Calculated properties

Q: What does r2SCAN+rVV10 give for Hg3ZnS4 (space group P-43m)?
A: The rms displacement along one axis at 298 K (Hg) is 0.182 Å, the rms displacement along one axis at 298 K (Zn) is 0.127 Å and the rms displacement along one axis at 298 K (S) is 0.128 Å.

Task: estimate the r2SCAN result for MgSrGe (space group Pnma).
Answer: rms displacement along one axis at 298 K (Sr) 0.101 Å, rms displacement along one axis at 298 K (Mg) 0.105 Å and rms displacement along one axis at 298 K (Ge) 0.093 Å

Q: What does r2SCAN+U give for Ni5SnO4(BO3)2 (space group Pnma)?
A: The rms displacement along one axis at 298 K (Ni) is 0.065 Å, the rms displacement along one axis at 298 K (Sn) is 0.055 Å, the rms displacement along one axis at 298 K (B) is 0.065 Å and the rms displacement along one axis at 298 K (O) is 0.071 Å.